DFT results

junction between Si0.84375Ge0.125Sn0.03125 and Si, (001) orientation, at the in-plane lattice constant of Si
functional: HSE06+SOC
CBO (Si relative to Si0.84375Ge0.125Sn0.03125): -0.024 eV
VBO (Si0.84375Ge0.125Sn0.03125 relative to Si): 0.253 eV
computed E_g(Si0.84375Ge0.125Sn0.03125): 0.894 eV
computed E_g(Si): 1.123 eV

Ga2ZnGeN4 [#121]
functional: r2SCAN
root-mean-square displacement of Zn along one axis at 0 K: 0.039 Å
root-mean-square displacement of Ga along one axis at 0 K: 0.035 Å
root-mean-square displacement of Ge along one axis at 0 K: 0.032 Å
root-mean-square displacement of N along one axis at 0 K: 0.048 Å